Computed values

Y7RhPd40Sn8 [I4/mmm]
functional: DFT (r2SCAN)
mass density: 9.88 g/cm^3
energy relative to the most stable decomposition products: 56 meV per atom
cohesive energy (E_coh): 4.65 eV per atom
density of states at the Fermi energy: 0.24 per eV per atom

AgFe4F14 [C2/c]
functional: r2SCAN+U
mass density: 3.96 g/cm^3
energy relative to the most stable decomposition products: 13 meV per atom

tetragonal La₂GeS [P4/mmm]
functional: r2SCAN+rVV10
mass density: 5.69 g/cm^3
energy relative to the most stable decomposition products: 5 meV per atom
cohesive energy (E_coh): 5.65 eV per atom
density of states at the Fermi energy: 0.23 per eV per atom

glassy Al₂O₃-doped In₂O₃ (5 mol% Al₂O₃)
functional: r2SCAN+rVV10
remark: a learned potential made the glass
ρ: 6.73 g/cm^3

monoclinic K₂Hf₉N₁₂ [C2/m]
functional: DFT (r2SCAN)
mass density: 9.57 g/cm^3
energy relative to the most stable decomposition products: 32 meV per atom
cohesive energy (E_coh): 6.78 eV per atom
density of states at the Fermi energy: 0.16 per eV per atom

Co4LiIn3 [P4/mmm]
functional: DFT (r2SCAN)
mass density: 8.508 g/cm^3
average nearest-neighbor distance: 2.570 Å
unit cell dimension a: 3.125 Å
c: 11.74 Å
Li-site bond length averaged over the 8 nearest neighbours: 2.487 Å

NaRhTe2 [R3m]
functional: DFT (r2SCAN)
mass density: 6.167 g/cm^3
average nearest-neighbor distance: 2.824 Å
unit cell dimension a: 4.040 Å
c: 21.78 Å
Te-site bond length averaged over the 3 nearest neighbours: 2.688 Å

tetragonal lithium selenide [I4₁md]
functional: DFT (r2SCAN)
mass density: 2.77 g/cm^3
energy relative to the most stable decomposition products: 183 meV per atom
cohesive energy (E_coh): 3.14 eV per atom
expt.: Li2Se (Fm-3m): density 2.91 g/cm³, cohesive energy 224 kcal/mol (298 K)

amorphous Zr36Al26Nb23Y15 oxide
functional: r2SCAN+rVV10
remark: a learned potential made the glass
ρ: 4.85 g/cm^3

SrCaAl4 [F-43m]
functional: DFT (r2SCAN)
mass density: 2.92 g/cm^3
energy relative to the most stable decomposition products: 18 meV per atom
cohesive energy (E_coh): 3.35 eV per atom
density of states at the Fermi energy: 0.44 per eV per atom

amorphous Si68Ca32 oxynitride with 54% N
functional: r2SCAN+rVV10
remark: a learned potential made the glass
ρ: 2.900 g/cm^3
Young modulus: 127 GPa
avg. CN of cations: 4.73
average bond distance: 2.040 Å
energy of formation from the elements: -2.08 eV per atom

orthorhombic Ti₂WSi₆ [C222]
functional: DFT (r2SCAN)
mass density: 6.04 g/cm^3
energy relative to the most stable decomposition products: 4 meV per atom
cohesive energy (E_coh): 5.50 eV per atom
density of states at the Fermi energy: 0.25 per eV per atom